Simulation summary

[r²SCAN+rVV10] AgCuIn2Te4 in I-42m, no. 121, calculated at 300 K: κ_L ∥ a (within one 100 nm grain) = 1.7 W/m·K, grain-interior phonon thermal conductivity parallel to b at 100 nm grain size = 1.7 W/m·K, intragrain lattice thermal conductivity along c for a grain size of 100 nm = 1.3 W/m·K
[r2SCAN] ZrCrNi4 in F-43m: net magnetic moment μ = 0.0 Bohr magnetons per atom
[HSE06+D3(BJ)] C16H20S2 in P-1, no. 2, at p = 4 GPa: calculated band-gap energy = 3.1 eV
[HSE06] Ba6Sc2Al4O15 in P2/c, no. 13, La incorporated on the Ba sublattice, 4g (0.5, 0.25, 0.58) (remark: further charges may be stable): (+/−) defect level above the top of the valence band = 4.98 eV, (+/−) defect level below the bottom of the conduction band = 0.39 eV
[r2SCAN] AuSn2P3 in Cc, no. 9: V/N = 24 Å³/atom
[vdW-DF-cx] CaMg3Zn in P2_1/m, no. 11 (remark: doubtful: it relaxed to a cell whose proportions differ from the given one's by over 8%): density of states within about 0.2 eV of the Fermi energy = 0.414 states/eV per atom
[r2SCAN] NiSbTe in Pmn2_1, no. 31: shear modulus G = 41.7 GPa, Young's modulus = 108 GPa, Poisson coefficient = 0.29, mass density = 7.74 g/cm^3, B = 86.5 GPa, universal anisotropic index = 0.22
[r²SCAN+rVV10] single-layer h-BN on a CoSi2(110) electrode: unrelaxed W_sep = 0.325 J/m^2, vertical distance between the monolayer and the surface = 3.509 angstrom, contact work function = 5.063 eV, ΔE_vac on adding the sheet = -0.543 eV
[r2SCAN] Zn2SeS in P-4m2: mean polar LO phonon energy = 37 meV
[r2SCAN] RhPt2B in Pmmn, no. 59: plasma energy = 5.07 eV, Fermi-surface rms average of v_F = 4.62 ×10⁵ m/s, ρ·λ = 9.67 ×10⁻¹⁶ Ω m², ω_p,min = 3.84 eV, max. plasma freq. = 6.72 eV, figure of merit ρλ along the optimal transport axis = 5.55 ×10⁻¹⁶ Ω m²
[PBEsol] La2Lu2SiGeO in I4mm: density of states within about 0.4 eV of the Fermi energy = 0.725 states/eV per atom
[r2SCAN] amorphous O66.67Si33.33, Cl incorporated on the O site, site average at E_F = E_v, μ values from the Cl2 and O2 molecules (remark: the same calculation in HSE06 failed its lab check; a learned potential made the glass): formation energy of the defect with charge +1 = 1.30 eV, formation energy of the defect with charge 0 = 5.34 eV, formation energy of the defect with charge -1 = 9.24 eV